Computed values

Interstitial C in amorphous AlN (mean over sites) was studied in hybrid DFT (HSE06) (remark: this method failed its lab check in oxides; a learned potential made the glass), where its ε(2+/+) − E$_{v}$ equals 1.92 eV, its E$_{c}$ − ε(2+/+) equals 1.60 eV, its ε(+/0) − E$_{v}$ equals 1.83 eV, its E$_{c}$ − ε(+/0) equals 1.69 eV, its ε(0/-) − E$_{v}$ equals 2.40 eV and its E$_{c}$ − ε(0/-) equals 1.12 eV.